ordered Mg0.75Cd0.25Te (P-43m), positive charge carriers (holes)
functional: r2SCAN + SOC
highest power factor normalised by the relaxation time at 300 K: 7.9 ×10¹⁰ W/(m K² s)
highest power factor normalised by the relaxation time at 600 K: 24 ×10¹⁰ W/(m K² s)
highest power factor normalised by the relaxation time at 900 K: 42 ×10¹⁰ W/(m K² s)

ordered Sr0.5Ca0.5S (R-3m), positive charge carriers (holes)
functional: HSE06 + SOC
largest ratio of power factor to scattering time at 300 K with a thermopower of at least 100 μV/K in magnitude: 8.4 ×10¹⁰ W/(m K² s)